P-3m1 HfSe<sub>2</sub> (0001) covered by C2/m MgV<sub>2</sub>O<sub>6</sub> (001) / r2SCAN+rVV10 / interfacial work of separation: 0.28 J m⁻² / minimum distance across the interface d<sub>min</sub>: 3.08 Å / interfacial dipole: 0.32 eV